Calculated properties

A neutral N vacancy in KGe2N3 in Cmc21 (N-rich) was studied in r²SCAN, where its formation energy E<sub>f</sub> equals 1.37 eV.
Within r²SCAN, a (10-11)-oriented surface of rhombohedral Sc<sub>4</sub>N<sub>3</sub> in R-3m (top layer Sc, then N, Sc, Sc, N and N) is found to have a work function Φ of 3.02 eV.
Within r²SCAN, YCo2BP in I4mm is found to have an Y 4d orbital occupancy per atom of 2.2, a DOS-weighted average of E − E<sub>F</sub> over occupied Y 4d states of -3.41 eV, a Co 3d orbital occupancy per atom of 7.9, a DOS-weighted average of E − E<sub>F</sub> over occupied Co 3d states of -2.46 eV, a B 2p orbital occupancy per atom of 2.5 and a DOS-weighted average of E − E<sub>F</sub> over occupied B 2p states of -3.79 eV.
Within r²SCAN, monoclinic Sr<sub>4</sub>LaO<sub>10</sub>B<sub>3</sub> in Cm is found to have a ΔE<sub>f</sub> of -3.17 eV atom⁻¹.
LiZn(SO4)F in Pnma was studied in r²SCAN, where its hull distance equals 0.0 meV atom⁻¹, its energy of cohesion equals 4.26 eV atom⁻¹ and its volumetric mass density equals 3.59 g/cc.
Within HSE06, a (10-10)-oriented surface of hexagonal InPd<sub>2</sub>Ti in P6<sub>3</sub>/mmc (slab thickness = 3.8 Å) is found to have a work function Φ of 4.33 eV.
TaPd in P4/nmm (+3% biaxial strain in the (001) plane) was studied in HSE06, where its lowest zone-center optical phonon frequency (negative if imaginary) equals 132.7 cm-1.
Within r²SCAN, the (110) surface of CaGa4O7 in C2/c (ending in O over Ga and O) is found to have an outward relaxation of surface O atoms relative to the slab center of 0.01 Å.
La9In2Ga in P4/mmm was studied in r²SCAN, where its abs(C<sub>Q</sub>) for Ga equals 3.62 MHz and its highest Ga NQR frequency equals 1.81 MHz.
monoclinic SnGaSr<sub>2</sub>N in P2<sub>1</sub>/m was studied in r2SCAN+rVV10, where its interband ε<sub>2</sub> at 3 eV equals 10 and its interband ε<sub>2</sub> at 5 eV equals 6.9.
tetragonal Co<sub>4</sub>Ca<sub>2</sub>Ge<sub>3</sub>P in P4mm was studied in r²SCAN, where its normalized volume derivative of the magnetic moment, (V/M)(dM/dV) equals 2.28 and its bulk modulus under hydrostatic loading equals 100 GPa.
Ni3Sn-type AlLa<sub>3</sub> in P6<sub>3</sub>/mmc was studied in r²SCAN, where its CIE 1976 lightness equals 85, its redness (a*) equals 0.00, its b* equals 2 and its CIELAB chroma equals 2.